Calculated properties

cubic cadmium telluride, complex formed by a vacancy on the Cd sublattice and a Br-for-Te substitution; HSE06; net spin moment (charge +1): 0 μB; net spin moment (charge -1): 0 μB
La2V2N5 (lanthanum vanadium nitride) (No. 1); r²SCAN; magnetic moment: 0.00 μB/atom
Al3Ir2NiTiHf2 (No. 38); r²SCAN; electrons per atom (filled shells, Ir 5d): 7.9; band centre from the Fermi level (filled shells, Ir 5d): -3.38 eV; electrons per atom (filled shells, Al 3p): 2.4; band centre from the Fermi level (filled shells, Al 3p): -3.26 eV
SrCeInBr6 (strontium cerium indium bromide) (No. 163); r2SCAN+U; calculated least direct gap: 2.13 eV
Mg3Ir2Si (magnesium iridium silicide) (No. 227); r²SCAN (remark: metallic, and in good metals electrons carry most of the heat); bulk over shear modulus: 1.85; longitudinal sound speed: 5.21 km/s; transverse sound speed: 2.92 km/s; mean sound speed: 3.25 km/s; Debye temperature: 382 K; minimum lattice thermal conductivity: 0.96 W/(m K)
Y5Sn3 (P63/mcm), (10-12) surface; r²SCAN; work function: 3.64 eV
Sr-Mg-In-Al compound Sr2MgIn4Al3 (No. 115); r²SCAN; states at the Fermi level per eV per atom of its element (Sr 4d): 0.20; states at the Fermi level per eV per atom of its element (In 5s): 0.050; states at the Fermi level per eV per atom of its element (In 5p): 0.24; states at the Fermi level per eV per atom of its element (Al 3p): 0.14
Rh-Sn compound Rh3Sn (No. 221), Sb-for-Sn substitution, 1/8 substitution; HSE06; substitution energy: -0.13 eV
GeSiO4 (No. 109), +2% [110] uniaxial strain; PBE0; calculated smallest direct gap: 5.958 eV
Al2BC (No. 156); r²SCAN; magnetic moment: 0.00 μB/atom
Fe3CoSi4 (iron cobalt silicide) (No. 146), +1.2% biaxial strain parallel to (0001); HSE06; density of states within about 0.2 eV of the Fermi level: 0.182 states/eV per atom; spin polarisation near the Fermi level: 44.65 %; largest spin moment on one atom: 1.831 μB
Sr3UZr2N6 (strontium uranium zirconium nitride) (No. 12), evaluated at temperature T = 300 K; r²SCAN; frequency below which heat is carried (50%): 76 cm-1; frequency below which heat is carried (90%): 163 cm-1
Pd-Pt-Zn compound Pd2PtZn9 (No. 2); r²SCAN; resistivity times mean free path along worst axis: 18.4 ×10⁻¹⁶ Ω m²
Nd-Mg-Ru compound Nd4MgRu (No. 216); r²SCAN; bulk modulus: 50 GPa
CsZrSe2F (P21/m); r2SCAN+rVV10; volume: 28.2 Å³/atom
AlScIn2N4 (C2/m); SOGGA; calculated band gap: 1.45 eV
klebelsbergite (Sb4O10SH2), vacancy on the O sublattice, 4a site (0.12, 0.49, 0.59), in equilibrium with the host's decomposition products; r2SCAN with HSE06 band edges (remark: further charges may be stable); formation energy with Fermi level in mid gap: 2.23 eV
TiAl3(101) on SrSi6N8(010); r2SCAN+rVV10 (remark: this method failed a lab check: work of separation); work of separation: 2.67 J/m²
YNbGe (yttrium niobium germanide) (No. 139); r²SCAN; field gradient Vzz (Ge): -0.65 ×10²¹ V/m²; field gradient's asymmetry (Ge): 0.00; quadrupole coupling size (Ge): 3.08 MHz; highest NQR line (Ge): 0.513 MHz
BaPdAgSb2 (barium palladium silver antimonide) (No. 129); r2SCAN+rVV10; shear modulus: 29.8 GPa; Young's modulus: 78.5 GPa; Poisson ratio: 0.32; density: 7.82 g/cm³; hydrostatic bulk modulus: 71.2 GPa; universal anisotropy index: 0.16
Mg-Ag-Au compound Mg3AgAu6 (No. 11); r²SCAN; states at the Fermi level per eV per atom of its element (Ag 4d): 0.036; states at the Fermi level per eV per atom of its element (Au 5d): 0.057
Y-Ru-Pd compound Y4Ru3Pd (No. 123); r²SCAN; resistivity times mean free path along worst axis: 13.6 ×10⁻¹⁶ Ω m²
Sr3Ca3SnSi2 (P-62c); PET-MAD-S 1.6 (machine-learned potential); formation energy: -0.60 eV/atom
Sr-Cu-Al compound Sr2Cu9Al (No. 65); r²SCAN; shear modulus: 37 GPa; Young's modulus: 97 GPa